Within r2SCAN meta-GGA, HgGa₂Se₄ (P4̄2m) is found to have a unit cell volume (Z = 1) of 183.1 Å³.
Within rev-vdW-DF2, ScBN₂ (P3m1) is found to have a unit cell volume of 74.13 Å³, a number of formula units Z of 2 and a volume per atom of 9.266 Å³.
Within r2SCAN meta-GGA, Sc₃Ni₂Si₂I (P6₃/mmc) is found to have a unit cell volume of 298.6 Å³ and a number of atoms in the cell of 16.
Within HSE06+D3, BaCuAuO₄ (C2/m) is found to have a unit cell volume of 222.7 Å³ and a number of atoms in the cell of 14.